With r²SCAN, we obtain for Gd3RuO7 [Cmc21] a cell volume (Z = 4) of 579.9 Å³. Calculations on monoclinic CsThBrCl4 [No. 14] with r2SCAN+rVV10 yield a unit cell volume (28 atoms) of 961.5 Å³. With r²SCAN, we obtain for tetragonal lithium lanthanum germanide Li4LaGe2 [No. 136] a unit cell volume of 272.6 Å³ and a number of formula units Z of 2. Calculations on orthorhombic yttrium silicide YSi [No. 62] with r²SCAN yield a cell volume of 395.2 Å³ and a number of atoms in the cell of 16. With PET-OMat-S+D3(BJ) (machine-learned potential), we obtain for trigonal RhPCl2 [No. 156] a conventional cell volume (Z = 1) of 78.91 Å³ and a volume per atom of 19.73 Å³. With GGA-PBEsol, we obtain for Pt2Cd [P-3m1] a volume of the conventional unit cell of 47.96 Å³ and a number of formula units Z of 1. Calculations on trigonal Cd2SeTe [No. 156] with HSE yield a volume of the conventional unit cell of 128.4 Å³ and a number of formula units Z of 1. With HSE, we obtain for TiNbV2N4 [P3m1] a cell volume V (Z = 1) of 85.89 Å³. With r²SCAN, we obtain for monoclinic PdGe14Si17 [No. 6] a volume of the conventional unit cell of 676.5 Å³ and a number of formula units Z of 1. Calculations on CdZn3S4 [P3m1] with r2SCAN+D4 yield a unit-cell volume of 165.6 Å³ and a number of formula units Z of 1. With r²SCAN, we obtain for trigonal barium niobium oxide BaNb2O6 [No. 162] a conventional cell volume of 140.5 Å³ and a number of atoms in the cell of 9. With r²SCAN, we obtain for cubic lithium cadmium fluoride Li2CdF6 [No. 225] a volume of the conventional unit cell (Z = 4) of 469.7 Å³. With r2SCAN+rVV10, we obtain for orthorhombic niobium platinum sulfide Nb2Pt3S8 [No. 55] a unit cell volume of 516.1 Å³ and a number of atoms in the cell of 26. Calculations on orthorhombic calcium lead titanium oxide CaPbTi2O6 [No. 25] with MACE-MPA-0 (machine-learned potential) (remark: doubtful: it relaxed to a cell whose proportions differ from the given one's by over 8%) yield a volume of the unit cell of 138.0 Å³, a number of formula units Z of 1 and a volume per atom of 13.80 Å³. With r2SCANh, we obtain for Na3VS2Se2 [Fmm2] a cell volume of 743.9 Å³ and a number of atoms in the cell of 32. Calculations on tetragonal ordered Cs0.5Rb1.5Te [No. 115] with WC yield a unit cell volume of 312.0 Å³, a number of atoms in the cell of 6 and a volume per atom of 52.00 Å³. Calculations on orthorhombic lithium titanium oxide Li2TiO3 [No. 44] with r²SCAN yield a unit-cell volume of 103.0 Å³ and a number of atoms in the cell of 12. With HISS, we obtain for monoclinic Al6As5Se [No. 12] a cell volume V (Z = 2) of 432.4 Å³. Calculations on tetragonal ordered In0.5Ga0.375Al0.125Sb [No. 115] with r²SCAN yield a cell volume V of 512.4 Å³ and a number of atoms in the cell of 16. With PET-MAD-S 1.6 (machine-learned potential), we obtain for CaWS4 [I41/a] a unit cell volume of 577.6 Å³ and a number of atoms in the cell of 24. With HSE, we obtain for tetragonal Tl2HSBr [No. 99] a cell volume V (5 atoms) of 139.7 Å³. With mBEEF, we obtain for tetragonal intermetallic Nb6WPd [No. 139] a volume of the unit cell of 270.6 Å³ and a number of formula units Z of 2. Calculations on tetragonal scandium silver telluride ScAgTe2 [No. 113] with r²SCAN yield a unit cell volume of 215.3 Å³ and a number of formula units Z of 2. Calculations on SrPdIn6 [P4/mmm] with r²SCAN yield a unit cell volume (8 atoms) of 207.7 Å³. Calculations on cubic lead chromium tantalum oxide Pb2CrTaO6 [No. 225] with PBE+U yield a volume of the unit cell (40 atoms) of 519.2 Å³. Calculations on tetragonal intermetallic RuFe2Pd [No. 123] with GGA-PBEsol (remark: not the ground state) yield a conventional cell volume (Z = 1) of 52.00 Å³ and a volume per atom of 13.00 Å³. Calculations on orthorhombic FeCoPBr [No. 25] with DFT-LDA yield a volume of the conventional unit cell of 63.55 Å³, a number of formula units Z of 1 and a volume per atom of 15.89 Å³. Calculations on tetragonal intermetallic Ru2PtGa4 [No. 139] with r²SCAN yield a conventional cell volume of 212.9 Å³ and a number of formula units Z of 2. Calculations on columbite CaNb2O6 with GGA-PBE yield a unit-cell volume of 468.4 Å³ and a number of formula units Z of 4. Calculations on tetragonal ordered Rb0.5K0.5PbSb [No. 99] with r²SCAN yield a unit cell volume (6 atoms) of 241.2 Å³. With r2SCAN+rVV10, we obtain for K6CdTe4 [P63mc] a volume of the unit cell of 865.3 Å³ and a number of formula units Z of 2. Calculations on Mg2Ta3O8 [C2/m] with DFT-LDA yield a cell volume V (26 atoms) of 297.2 Å³ and a volume per atom of 11.43 Å³.